According to LDA, rhombohedral SnSi4C5 (R3m) has a volume of the unit cell (hexagonal axes) of 337.2 Å³, a number of atoms in the cell of 30 and a volume per atom of 11.24 Å³.
According to LDA, MgZnSSe (P3m1) has a volume of the unit cell (16 atoms) of 352.9 Å³.
According to PBE0, klockmannite copper(II) selenide (P63/mmc) has a volume of the unit cell (12 atoms) of 243.0 Å³ and a volume per atom of 20.25 Å³.
According to PBEsol, L12 CuPt3 (Pm-3m) has a volume of the unit cell of 56.98 Å³, a number of atoms in the cell of 4 and a volume per atom of 14.25 Å³.
According to MACE-MPA-0 (machine-learned potential), hexagonal Mn3Ir (P63/mmc) has a volume of the unit cell of 94.35 Å³ and a number of atoms in the cell of 8.
According to MS0, cubic Mg2Sc6BO (Fm-3m) has a volume of the unit cell of 800.0 Å³ and a number of formula units Z of 4.
At the r2SCAN level, tetragonal CaTaNbIr2 (I-4m2) shows a volume of the unit cell of 205.8 Å³ and a number of atoms in the cell of 10.
At the PBE+U level, Li6NiB4O10 (P-1) shows a volume of the unit cell (21 atoms) of 200.1 Å³.